crystal & space group & case & method & remark & result \\
\hline
Sn$_{4}$Ag & I4/mmm & - & vdW-DF-cx & - & atomic volume 24.6 A^3/atom \\
orthorhombic SrCaSi(100)/SiO$_{2}$(101) (I$\bar{4}$2d) interface & - & - & r2SCAN+rVV10 with HSE06 band edges & - & VBO (SrCaSi − SiO$_{2}$) 5.60 eV; CBO (SrCaSi − SiO$_{2}$) -1.38 eV \\
Ag2CdSiS4 & Pmn21 & +1.2% biaxial strain in the (010) plane & PBEsol & - & lowest ω$_{opt}$(Γ) (< 0 if imaginary) 34.06 cm-1 \\
Cmcm AgCuS(010) on Pm-3m SrTiO3(100) & - & - & r2SCAN+rVV10 with HSE06 band edges & - & VBO (AgCuS − SrTiO$_{3}$) 0.62 eV; CBO (AgCuS − SrTiO$_{3}$) -1.58 eV \\
AlIrNiMg & F$\bar{4}$3m & - & r2SCAN & - & density of states at the Fermi energy 0.37 per eV per atom \\
CoWTi$_{2}$ & P4/mmm & - & r2SCAN & - & magnetic moment per atom 0.00 μB/atom \\
Zn$_{7}$AuPt$_{2}$ & P3m1 & - & r2SCAN & - & Pt 5d projected DOS at the Fermi level (states/eV per Pt atom) 0.17; Au 5d projected DOS at the Fermi level (states/eV per Au atom) 0.053; Zn 3d projected DOS at the Fermi level (states/eV per Zn atom) 0.007 \\
Ca$_{3}$Li$_{4}$Si$_{2}$N$_{6}$ & C2/m & electron carriers & HSE06 + spin-orbit coupling & - & thermoelectric power at 900 K and a carrier density of 1e+18 cm⁻³ -627 μV K⁻¹; thermoelectric power at 900 K and a carrier density of 1e+19 cm⁻³ -429 μV K⁻¹; thermoelectric power at 900 K and a carrier density of 1e+20 cm⁻³ -236 μV K⁻¹; thermoelectric power at 900 K and a carrier density of 1e+21 cm⁻³ -76 μV K⁻¹ \\
Ca$_{5}$Si$_{2}$As$_{6}$ & Pbam & - & r2SCAN + spin-orbit coupling & - & spin splitting of the valence band 0.00 meV; VB spin-splitting coefficient α 0.00 eV Å; conduction-band spin splitting 0.00 meV; linear spin-splitting coefficient of the conduction band 0.00 eV Å \\
K3Po2S & P-62m & - & r2SCAN+rVV10 & - & unscreened Drude plasma energy 3.57 eV; lowest unscreened intraband plasma energy over electric-field directions 0.41 eV; energy of the lowest plasmon mode 2.95 eV; interband absorption onset energy 3.18 eV; transparency bandwidth above the plasmon resonance 0.23 eV; solar absorptance at zero transmittance 65 % \\
CuSiO$_{3}$ & Pmma & - & r2SCAN+rVV10 & - & G-modulus 30.1 GPa; modulus of elasticity in tension 77.7 GPa; Poisson's ratio σ 0.29; ρ 4.14 g/cm3; bulk modulus under hydrostatic loading 47.3 GPa; A$_{U}$ 11 \\
Mn7PtN2 & P4/mmm & - & r2SCAN & the magnetic order is undecided & maximum atomic magnetic moment μ$_{max}$ 4.24 μ_B; μ$_{0M}$ 0.00 T; magnitude of the spin polarisation P at the Fermi energy 0.00 %; energy of the lowest non-ferromagnetic order relative to the ferromagnetic state -143 meV per magnetic atom \\
V$_{3}$TiLa$_{2}$Na$_{2}$O$_{12}$ & R32 & double counting: following, bands: r2scan, kelvin: 600 & r2SCAN+DMFT at 600 K, paramagnetic & - & paramagnetic DMFT band gap 0.0 eV; maximum instantaneous local moment along a single axis (DMFT) 1.55 μ_B \\
V2Co3Ga3 & Immm & - & r2SCAN & - & density of states at the Fermi energy 0.39 per eV per atom \\
CrCa$_{2}$SbO$_{6}$ & P2$_{1}$/m & for T = 600 K & r2SCAN+U & - & κ$_{ph}$ 3.6 W/m-K; lattice thermal conductivity without isotope scattering 3.6 W/m-K; lattice contribution to the thermal conductivity with 100 nm grains 3.0 W/m-K; lattice heat diffusivity 1.1 mm²/s; C$_{V}$ 3.34 MJ/(m³ K); heat-capacity-weighted relative anharmonic linewidth (% of phonon frequency) 4.0 \\
fcc Pt(100)/orthorhombic Rb$_{2}$Se$_{3}$(010) stack & - & - & r2SCAN+rVV10 & - & shortest interatomic distance across the interface 2.39 angstrom; interface dipole barrier 3.47 eV \\
ordered Ge$_{0.25}$Si$_{0.75}$ & P$\bar{4}$m2 & (001)-oriented surface, top layer Si, then Si and Si, from the bulk band edges & HSE06 & - & surface electron affinity 4.28 eV \\
LuEuLiS$_{3}$ & C2/m & - & r2SCAN & - & Eu 5d PDOS per atom integrated over occupied states 1.4; Eu 4f PDOS per atom integrated over occupied states 6.9; barycentre of the filled part of the Eu 4f band referenced to the Fermi energy -0.18 eV; Lu 5d PDOS per atom integrated over occupied states 1.9; Lu 4f PDOS per atom integrated over occupied states 14; barycentre of the filled part of the Lu 4f band referenced to the Fermi energy -5.94 eV \\
AuF$_{2}$ & Immm & for T = 300 K & r2SCAN+rVV10 & - & κ$_{lat}$ (a axis) 20 W/m-K; κ$_{lat}$ (b axis) 1.6 W/m-K; phonon thermal conductivity parallel to c 1.9 W/m-K \\
BaCu(CO3)F2 & Pbcm & - & r2SCAN & - & rms displacement of C along the a axis at 298 K 0.080 angstrom; rms displacement of C along the b axis at 298 K 0.073 angstrom; rms displacement of C along c at 298 K 0.094 angstrom; rms displacement of O along the a axis at 298 K 0.090 angstrom; rms displacement of O along the b axis at 298 K 0.083 angstrom; rms displacement of O along c at 298 K 0.122 angstrom \\
rock-salt ScS & Fm-3m & dilute Mn solute & r2SCAN & it replaces Sc & ΔH$_{sol}$ at saturation 1.23 eV; solute-induced volume change -0.5 Å³ per solute atom; magnetic moment m of the solute 4.2 μ_B \\
double perovskite Ca$_{3}$TeO$_{6}$ & - & Nd atom occupying a Ca lattice site, 4e site (0.23, 0.05, 0.74) & r2SCAN with HSE06 band edges & - & number of unpaired non-4f electrons (q = +1) 0.00; number of unpaired non-4f electrons (q = 0) 1; number of unpaired non-4f electrons (q = -1) 0.00 \\
rhombohedral CuLaO$_{3}$ & - & - & HSE06 & - & magnetic moment per atom 0.00 μB/atom \\
PbBF$_{5}$ & Pmn2$_{1}$ & - & r2SCAN & - & calculated band-gap energy 5.89 eV \\
TaRuAgO$_{6}$ & P312 & - & r2SCAN & - & μ$_{0M}$ 0.21 T; DOS spin polarization at E$_{F}$ 97 % \\
CuO$_{2}$ & Cmcm & - & r2SCAN+rVV10 & - & D(E) averaged from about 0.2 eV below to about 0.2 eV above E$_{F}$ 0.960 states/eV per atom \\
Au3VTe4 & P-43m & - & LDA & - & bulk elastic modulus 32 GPa \\
ZrLi$_{2}$F$_{6}$ & C2/c & holes in the valence band & HSE06 + spin-orbit coupling & The holes are so heavy that they may hop rather than move in bands, which the calculation assumes & thermoelectric power at 300 K and a carrier density of 1e+18 cm⁻³ 749 μV K⁻¹; thermoelectric power at 300 K and a carrier density of 1e+19 cm⁻³ 551 μV K⁻¹; thermoelectric power at 300 K and a carrier density of 1e+20 cm⁻³ 353 μV K⁻¹; thermoelectric power at 300 K and a carrier density of 1e+21 cm⁻³ 162 μV K⁻¹ \\
RuCa$_{2}$O$_{4}$ & P2$_{1}$/c & (100)-oriented surface & r2SCAN & - & work function Φ 2.64 eV \\
RuZr$_{2}$HfN$_{4}$ & P$\bar{6}$m2 & - & PET-MAD-S 1.6 (machine-learned potential) & - & lowest ω$_{opt}$(Γ) (< 0 if imaginary) -285.8 cm-1 \\
Mg4Rh5Ga & P4/mmm & - & r2SCAN & - & average net Bader charge per Mg atom 1.59 e; average net Bader charge per Rh atom -1.39 e; average net Bader charge per Ga atom 0.60 e \\
Li12AgTi5Si6O29 & P4mm & - & HSE06 & - & heat of formation -2.67 eV atom⁻¹ \\